First-principles data

Task: estimate the r²SCAN result for IrLi₆O₆ (R3̄).
Answer: V_zz(Li) -0.114 ×10²¹ V/m², Li NQCC (absolute value) 0.111 MHz, max. NQR freq. (Li) 0.059 MHz, V_zz(O) 7.89 ×10²¹ V/m² and quadrupole asymmetry parameter for oxygen 0.23

Q: What does r²SCAN give for CuY₃Si₂ (Pnma)?
A: The V_zz(Cu) is 3.98 ×10²¹ V/m², the quadrupole asymmetry parameter for copper is 0.34, the Cu NQCC (absolute value) is 21.2 MHz and the max. NQR freq. (Cu) is 10.8 MHz.

Task: estimate the r²SCAN result for InAuY₂ (P4/mmm).
Answer: V_zz(Y) 0.32 ×10²¹ V/m², quadrupole asymmetry parameter for yttrium 0.00, V_zz(In) -7.82 ×10²¹ V/m², quadrupole asymmetry parameter for indium 0.00, In NQCC (absolute value) 146 MHz and max. NQR freq. (In) 24.3 MHz

Task: estimate the r²SCAN+rVV10 result for C8H4ClN2OTl (P21/c).
Answer: V_zz(Tl) -13.8 ×10²¹ V/m², quadrupole asymmetry parameter for thallium 0.81, V_zz(O) 19.9 ×10²¹ V/m², quadrupole asymmetry parameter for oxygen 0.59, O NQCC (absolute value) 12.3 MHz and max. NQR freq. (O) 3.48 MHz

Task: estimate the r²SCAN result for Sn₄Ni₃Th₃ (I4̄3d).
Answer: V_zz(Th) 13.3 ×10²¹ V/m², quadrupole asymmetry parameter for thorium 0.00, Th NQCC (absolute value) 1002 MHz, max. NQR freq. (Th) 301 MHz, V_zz(Ni) -0.30 ×10²¹ V/m² and quadrupole asymmetry parameter for nickel 0.00

Task: estimate the r²SCAN result for Ga₂Ni₉Co (P4/mmm).
Answer: V_zz(Co) -3.60 ×10²¹ V/m², quadrupole asymmetry parameter for cobalt 0.00, Co NQCC (absolute value) 36.6 MHz, max. NQR freq. (Co) 7.84 MHz and V_zz(Ga) 0.04 ×10²¹ V/m²

Task: estimate the r²SCAN result for K3SeF7 (P4/mbm).
Answer: V_zz(Se) -0.82 ×10²¹ V/m² and quadrupole asymmetry parameter for selenium 0.45

Task: estimate the r²SCAN result for AlNaSiS₄ (Cmcm).
Answer: V_zz(Na) 0.71 ×10²¹ V/m², quadrupole asymmetry parameter for sodium 0.93, Na NQCC (absolute value) 1.78 MHz, max. NQR freq. (Na) 1.01 MHz, V_zz(Al) 0.67 ×10²¹ V/m² and quadrupole asymmetry parameter for aluminum 0.03

Q: What does r²SCAN give for IrRu₃Y₂ (P6₃/mmc)?
A: The V_zz(Y) is -0.34 ×10²¹ V/m² and the quadrupole asymmetry parameter for yttrium is 0.00.

Q: What does r²SCAN give for RuNi₄Zr (F4̄3m)?
A: The V_zz(Zr) is 0.00 ×10²¹ V/m², the V_zz(Ni) is 0.20 ×10²¹ V/m², the quadrupole asymmetry parameter for nickel is 0.00, the Ni NQCC (absolute value) is 0.776 MHz, the max. NQR freq. (Ni) is 0.388 MHz and the V_zz(Ru) is 0.00 ×10²¹ V/m².

Q: What does r²SCAN+rVV10 give for Tl₃RbCs₂Br₆ (C2/m)?
A: The V_zz(Cs) is -2.29 ×10²¹ V/m², the quadrupole asymmetry parameter for cesium is 0.42, the Cs NQCC (absolute value) is 0.190 MHz, the max. NQR freq. (Cs) is 0.040 MHz, the V_zz(Rb) is -1.69 ×10²¹ V/m² and the quadrupole asymmetry parameter for rubidium is 0.31.

Q: What does r²SCAN give for Sn₂GaPt₉ (P4/mmm)?
A: The V_zz(Ga) is -0.85 ×10²¹ V/m², the quadrupole asymmetry parameter for gallium is 0.00, the Ga NQCC (absolute value) is 3.49 MHz, the max. NQR freq. (Ga) is 1.75 MHz, the V_zz(Sn) is 1.17 ×10²¹ V/m² and the quadrupole asymmetry parameter for tin is 0.00.

Task: estimate the r²SCAN+rVV10 result for U₂Tl₃RbTe₆ (C2/m).
Answer: V_zz(Rb) 3.63 ×10²¹ V/m², quadrupole asymmetry parameter for rubidium 0.97, Rb NQCC (absolute value) 11.7 MHz and max. NQR freq. (Rb) 6.72 MHz

Q: What does r²SCAN+rVV10 give for YCsSiS₄ (P2₁)?
A: The V_zz(Si) is -1.08 ×10²¹ V/m² and the quadrupole asymmetry parameter for silicon is 0.69.

Q: What does r²SCAN give for Cr₂Cs₃O₈H (C2/m)?
A: The V_zz(Cr) is 2.26 ×10²¹ V/m², the quadrupole asymmetry parameter for chromium is 0.02, the Cr NQCC (absolute value) is 8.19 MHz, the max. NQR freq. (Cr) is 4.09 MHz, the V_zz(H) is 0.50 ×10²¹ V/m² and the quadrupole asymmetry parameter for hydrogen is 0.26.

Q: What does r²SCAN give for Zn₄PdRh₃ (P4/mmm)?
A: The V_zz(Pd) is -2.22 ×10²¹ V/m², the quadrupole asymmetry parameter for palladium is 0.00, the Pd NQCC (absolute value) is 35.4 MHz and the max. NQR freq. (Pd) is 10.6 MHz.

Q: What does r²SCAN give for RhKIO₆ (P312)?
A: The V_zz(K) is -2.46 ×10²¹ V/m², the quadrupole asymmetry parameter for potassium is 0.12, the K NQCC (absolute value) is 3.59 MHz, the max. NQR freq. (K) is 1.80 MHz, the V_zz(Rh) is -16.9 ×10²¹ V/m² and the quadrupole asymmetry parameter for rhodium is 0.31.

Task: estimate the r²SCAN result for CuIr₂B₂ (I4/mmm).
Answer: V_zz(Cu) 1.39 ×10²¹ V/m², quadrupole asymmetry parameter for copper 0.00, Cu NQCC (absolute value) 7.41 MHz, max. NQR freq. (Cu) 3.70 MHz, V_zz(B) -1.31 ×10²¹ V/m² and quadrupole asymmetry parameter for boron 0.00

Q: What does r²SCAN give for HfSr₄N₄ (P1̄)?
A: The V_zz(Hf) is -16.6 ×10²¹ V/m², the quadrupole asymmetry parameter for hafnium is 0.51, the Hf NQCC (absolute value) is 1352 MHz and the max. NQR freq. (Hf) is 282 MHz.

Q: What does r²SCAN give for CaRuIrC2 (I-4m2)?
A: The V_zz(Ca) is -2.45 ×10²¹ V/m², the quadrupole asymmetry parameter for calcium is 0.00, the Ca NQCC (absolute value) is 2.41 MHz, the max. NQR freq. (Ca) is 0.517 MHz, the V_zz(Ru) is 9.34 ×10²¹ V/m² and the quadrupole asymmetry parameter for ruthenium is 0.00.

Task: estimate the r²SCAN result for BaPbO3 (Imma).
Answer: V_zz(Ba) -5.14 ×10²¹ V/m², quadrupole asymmetry parameter for barium 0.64, Ba NQCC (absolute value) 29.3 MHz, max. NQR freq. (Ba) 15.6 MHz, V_zz(Pb) -1.73 ×10²¹ V/m² and quadrupole asymmetry parameter for lead 0.97

Q: What does r²SCAN+rVV10 give for K2LaP2S7 (P21/c)?
A: The V_zz(La) is -8.51 ×10²¹ V/m², the quadrupole asymmetry parameter for lanthanum is 0.75, the La NQCC (absolute value) is 42.4 MHz and the max. NQR freq. (La) is 8.54 MHz.

Q: What does r²SCAN give for Pd₆FeTe (P4/mmm)?
A: The V_zz(Fe) is -0.11 ×10²¹ V/m², the quadrupole asymmetry parameter for iron is 0.00, the V_zz(Te) is 6.83 ×10²¹ V/m² and the quadrupole asymmetry parameter for tellurium is 0.00.

Q: What does r²SCAN+rVV10 give for Sb₂Te (Cmcm)?
A: The V_zz(Te) is 6.75 ×10²¹ V/m² and the quadrupole asymmetry parameter for tellurium is 0.58.

Task: estimate the r²SCAN+rVV10 result for CuFr₂BrCl₆ (I4/mmm).
Answer: V_zz(Fr) -0.141 ×10²¹ V/m², quadrupole asymmetry parameter for francium 0.00, V_zz(Cu) -11.1 ×10²¹ V/m², quadrupole asymmetry parameter for copper 0.00, Cu NQCC (absolute value) 59.2 MHz and max. NQR freq. (Cu) 29.6 MHz

Q: What does r²SCAN give for La2Ir3AuGe4 (P-4m2)?
A: The V_zz(La) is 4.94 ×10²¹ V/m², the quadrupole asymmetry parameter for lanthanum is 0.64, the La NQCC (absolute value) is 24.6 MHz and the max. NQR freq. (La) is 5.04 MHz.

Q: What does r²SCAN give for La₂CaBa (P4mm)?
A: The V_zz(Ba) is -6.14 ×10²¹ V/m², the quadrupole asymmetry parameter for barium is 0.00, the Ba NQCC (absolute value) is 35.1 MHz and the max. NQR freq. (Ba) is 17.5 MHz.

Task: estimate the r²SCAN result for MgBiCaO₄ (Imma).
Answer: V_zz(Ca) 1.58 ×10²¹ V/m², quadrupole asymmetry parameter for calcium 0.80, Ca NQCC (absolute value) 1.56 MHz, max. NQR freq. (Ca) 0.310 MHz, V_zz(Bi) -26.4 ×10²¹ V/m² and quadrupole asymmetry parameter for bismuth 0.66

Q: What does r²SCAN+rVV10 give for EuLiCs₂I₆ (Fm3̄m)?
A: The V_zz(Cs) is -0.32 ×10²¹ V/m², the quadrupole asymmetry parameter for cesium is 0.00, the Cs NQCC (absolute value) is 0.026 MHz, the max. NQR freq. (Cs) is 0.006 MHz, the V_zz(Li) is 0.00 ×10²¹ V/m² and the V_zz(I) is 12.0 ×10²¹ V/m².

Task: estimate the r²SCAN+U result for WBi₃O₇ (C2).
Answer: V_zz(W) -11.9 ×10²¹ V/m² and quadrupole asymmetry parameter for tungsten 0.37

Q: What does r²SCAN+rVV10 give for RhLiK₂Br₆ (P3̄m1)?
A: The V_zz(K) is 0.63 ×10²¹ V/m², the quadrupole asymmetry parameter for potassium is 0.00, the K NQCC (absolute value) is 0.920 MHz, the max. NQR freq. (K) is 0.460 MHz, the V_zz(Li) is 0.021 ×10²¹ V/m² and the quadrupole asymmetry parameter for lithium is 0.00.

Task: estimate the r²SCAN result for Mn₄NbTi₅ (P4/mmm).
Answer: V_zz(Nb) -2.30 ×10²¹ V/m², quadrupole asymmetry parameter for niobium 0.00, Nb NQCC (absolute value) 17.8 MHz and max. NQR freq. (Nb) 2.96 MHz